Simulation summary

At the r2SCAN+rVV10 level, Pu2Ti2O5Te2 (I4/mmm) shows an energy above hull of 34 meV/atom, a cohesive energy of 6.12 eV/atom, a states at Fermi level of 0.09 per eV per atom, an unenhanced Sommerfeld coefficient of 2.4 mJ/(mol K²), a density of 7.78 g/cm³ and a formation energy with spin-orbit coupling of -2.791 eV/atom.

According to r2SCAN, harmonic, Be₃₂OSe₃₁ (P4̄3m) (element: O) has a ratio of the lowest phonon gap's upper edge to its lower (1 if there is no gap) by r2SCAN of 1.37, a zero-point energy by r2SCAN of 61.2 meV per atom, a vibrational entropy at 298 K by r2SCAN of 1350 J/(mol K), a mean frequency of O's vibrations by r2SCAN of 377 cm⁻¹, a mean force constant of O by r2SCAN of 146 N/m and a root-mean-square displacement of O along one axis at 0 K by r2SCAN of 0.0561 Å.